DFT results

With DFT (LDA), we obtain for cubic Y3FeSb in Pm-3m, No. 221 a heat of formation of -0.3 eV atom⁻¹.

Calculations on monoclinic PdPtZn10 in C2/m, No. 12 with AM05 (remark: doubtful: it includes the strain energy of another functional's geometry) yield a heat of formation of -0.2 eV atom⁻¹.

With DFT-PBEsol, we obtain for tetragonal Ca2PdInN in P4/mmm, No. 123 a heat of formation of -0.5 eV atom⁻¹.

With DFT-r2SCAN, we obtain for hexagonal TaRu5 in P-62m, No. 189 a heat of formation of -0.1 eV atom⁻¹.

Calculations on tetragonal SrMgRh2Ge2 in P4mm, No. 99 with DFT-r2SCAN yield a heat of formation of -0.7 eV atom⁻¹.

Calculations on monoclinic La2YScP4 in P2/m, No. 10 with DFT-r2SCAN yield a heat of formation of -1.7 eV atom⁻¹.

With DFT-r2SCAN, we obtain for rhombohedral Cu3ScSe3 in R-3, No. 148 a heat of formation of -0.8 eV atom⁻¹.

With BEEF-vdW, we obtain for rhombohedral RuCo3Ni3 in R3m, No. 160 (remark: doubtful: it includes the strain energy of another functional's geometry) a heat of formation of 0.1 eV atom⁻¹.

With RPA@r²SCAN, we obtain for rhombohedral CoNiGeSi3 in R3m, No. 160 a heat of formation of -0.2 eV atom⁻¹.

Calculations on cubic Sr2ScCuO6 in Fm-3m, No. 225 with MS-PBEl yield a heat of formation of -2.0 eV atom⁻¹.

With r²SCAN+rVV10, we obtain for Rb2CeSb2O6 in C2/m a heat of formation of -2.2 eV atom⁻¹.

With DFT-r2SCAN, we obtain for beta1-divanadium hydride a heat of formation of -0.2 eV atom⁻¹.